Formula	Space group	Method	Remark	Result
KTlAgF6	C2, #5	r²SCAN	-	hull distance 62 meV/atom; crystal binding energy relative to isolated atoms 3.22 eV atom⁻¹; D_calc 4.68 g/cm3; ΔHf (incl. SOC) -1.978 eV atom⁻¹
Cs3TbTm2Te6	C2/m, #12	r2SCAN+rVV10	4f levels left out	hull distance 1 meV/atom; D_calc 6.02 g/cm3; ΔHf (incl. SOC) -1.630 eV atom⁻¹
Ag4SiO4	P42/n, #86	r²SCAN	-	hull distance 0.0 meV/atom; crystal binding energy relative to isolated atoms 4.17 eV atom⁻¹; D_calc 6.65 g/cm3
C15H15NO5	P-1, #2	r2SCAN+rVV10	-	hull distance 211 meV/atom; crystal binding energy relative to isolated atoms 5.01 eV atom⁻¹; D_calc 1.49 g/cm3
C23H16	P-1, #2	r2SCAN+rVV10	-	hull distance 149 meV/atom; crystal binding energy relative to isolated atoms 5.49 eV atom⁻¹; D_calc 1.34 g/cm3
CuNi9O10	P-1, #2	r2SCAN+U	-	hull distance 26 meV/atom; D_calc 6.80 g/cm3
BaCuCo2Cl8	P-1, #2	r2SCAN+U+rVV10	-	hull distance 71 meV/atom; D_calc 3.56 g/cm3
Ra2NiWO6	Fm-3m	r2SCAN+U	-	hull distance 2 meV/atom; D_calc 9.49 g/cm3